* Cs6UO6 (space group R-3): r2SCAN+rVV10 nearest neighbours (U–O) 2.11 Å, nearest neighbours (Cs–O) 2.83 Å
* Hf2Ni3IrSi4 (space group P-4m2): r2SCAN meta-GGA nearest neighbours (Ni–Si) 2.19 Å, nearest neighbours (Ir–Si) 2.35 Å, nearest neighbours (Hf–Si) 2.83 Å